r²SCAN+U run on VRu2O6 [P2_1] finished: total spin moment = 0.00 μB/formula unit
r²SCAN+U+rVV10 run on NiCs2BrCl6 [I4/mmm] finished: total magnetic moment per formula unit = 0.00 μB
rev-vdW-DF2 run on RhGd [Pm-3m] finished: magnetic moment = 7.01 μB/formula unit
r²SCAN+U run on LaTi3O6 [P-1] finished: magnetic moment = 0.00 μB/formula unit
r²SCAN+rVV10 run on Zr3Te4 [P63/m] finished: magnetic moment = 0.00 μB/formula unit
r2SCAN meta-GGA run on CrVB4 [P6/mmm] finished: magnetic moment = 0.00 μB per formula unit
r²SCAN+rVV10 run on ZnYb2Se4 [Fd-3m] finished: total magnetic moment = 0.00 μB per formula unit
r2SCAN meta-GGA run on CsPt2Au [R-3m] finished: magnetic moment = 0.00 μB per formula unit
HSE06 hybrid DFT run on Ni7Cu2 [P-31m] (remark: doubtful: the cell isn't fully relaxed) finished: net magnetic moment = 6.13 μB/formula unit
r2SCAN meta-GGA run on Ti3RbN4 [P2_1/c] finished: total magnetic moment per formula unit = 0.00 μB
r²SCAN+rVV10 run on GaLa3P4 [Pmn2_1] finished: magnetic moment per formula unit = 0.00 μB
r2SCAN meta-GGA run on Pt2CuAl [Pmmn] finished: total magnetic moment = 0.00 μB per formula unit